r2SCAN+rVV10 predicts that Ca2TiSnO6 in Fm-3m has a ΔHf of -2.92 eV atom⁻¹. r2SCAN predicts that Pu2NpLi3Se6 in C2/m has a ΔHf of -1.75 eV atom⁻¹. optPBE-vdW predicts that SnCu in P21/m has a ΔHf of 0.05 eV atom⁻¹. r2SCAN gives KB6 (potassium hexaboride) in Pm-3m a ΔHf of -0.08 eV atom⁻¹. r2SCAN+rVV10 predicts that Bi3NbO5 in P-1 has a ΔHf of -1.77 eV atom⁻¹. r2SCAN gives LiHfO5P in C2/c a ΔHf of -3.00 eV atom⁻¹. r2SCAN predicts that V2Fe2Co2GaAl in P-4m2 has a ΔHf of -0.29 eV atom⁻¹. r2SCAN gives Li2ZrN2 (lithium zirconium nitride) in P-3m1 a ΔHf of -1.31 eV atom⁻¹. r2SCAN gives PtRuTi2 in Cmcm a ΔHf of -0.86 eV atom⁻¹. r2SCAN predicts that V3Bi2Cs3O12 in P63 has a ΔHf of -2.21 eV atom⁻¹. r2SCAN gives N2H8NaAlF6 in Fm-3m a ΔHf of -1.84 eV atom⁻¹. OFR2 gives B1 beryllium telluride a ΔHf of 0.06 eV atom⁻¹. PBEsol gives Al2Zn2Ca in P4/mmm a ΔHf of -0.27 eV atom⁻¹. rSCAN gives IrPb2 in Fm-3m a ΔHf of 0.05 eV atom⁻¹. SCAN gives hexagonal La2O3 in P-3m1 a ΔHf of -3.73 eV atom⁻¹. When it is measured, the formation enthalpy is -435 kcal/mol (298 K). r2SCAN gives NbZr5C2As2 in Amm2 a ΔHf of -1.08 eV atom⁻¹. r2SCAN predicts that Al3In3PN5 in P3m1 has a ΔHf of -0.55 eV atom⁻¹. r2SCAN predicts that PdNb5Ta4 in P4/mmm has a ΔHf of -0.05 eV atom⁻¹. LAK gives MgYAuCu in F-43m a ΔHf of -0.46 eV atom⁻¹. r2SCAN gives Al3Au2 in P-3m1 a ΔHf of -0.37 eV atom⁻¹. r2SCAN+U+rVV10 gives Fe2Tl3Br8 in P1 a ΔHf of -0.80 eV atom⁻¹. mBEEF predicts that Nb6CN5 in P-3m1 has a ΔHf of -0.93 eV atom⁻¹. LDA predicts that fluorite-type terbium dioxide (4f in valence) has a ΔHf of -3.50 eV atom⁻¹. Measurements on it find a formation enthalpy of -972 kJ/mol (fluorite). r2SCAN predicts that NbTi3Hf4 in Pmm2 has a ΔHf of 0.05 eV atom⁻¹.